Calculated properties

r2SCAN+rVV10 predicts that Ba2MgIn2P4 (C2/m) has a CBM effective mass of 0.42 m₀.

r2SCAN predicts that ZnCr2O7 (P21) has a Zn-site Vzz of -4.65 ×10²¹ V/m², an EFG asymmetry parameter η at the Zn site of 0.32, a magnitude of the Zn quadrupole coupling constant of 13.7 MHz and a maximum zinc nuclear quadrupole resonance (NQR) frequency of 4.03 MHz.

r2SCAN predicts that Ag3PdF6 (P21/c) has a TC of 19 K, a magnetic transition temperature from mean-field theory (MFT) of 24 K, a Curie–Weiss θ of 24 K, a magnon bandwidth W of 19 meV, a spin-wave stiffness coefficient of 74 meV Å² and an exchange stiffness parameter of 0.21 pJ/m.

HSE06 gives TiMoReS6 (P3m1) (at 1 GPa) a density of states within about 0.2 eV of the Fermi energy of 0.224 states/eV per atom, a spin polarization near the Fermi level of 62.70 % and a maximum local spin moment of 0.424 μ_B.